Simulation summary

Cs4CrSe3S (Cm) was studied in PBEsol+DMFT, where its largest lasting moment of a d shell in the paramagnet equals 2.201 μB and its largest instantaneous moment of a d shell equals 2.637 μB.